Crystal; Space group; Method; Result
Ti6CO2; P-31m; MACE-MPA-0 (machine-learned potential); "volume of the conventional unit cell 111.2 Å³; number of formula units Z 1; volume per atom 12.35 Å³"
ordered Ge0.9Si0.1; R3m; PET-OMAD-S (machine-learned potential); "volume of the conventional unit cell (hexagonal axes) 673.9 Å³; number of atoms in the cell 30"
LaCo3Ni2; P6/mmm; r2SCAN+rVV10; volume of the conventional unit cell (6 atoms) 84.66 Å³
La2Th3O9; P-3m1; DFT-PBE; "volume of the conventional unit cell 216.0 Å³; number of formula units Z 1"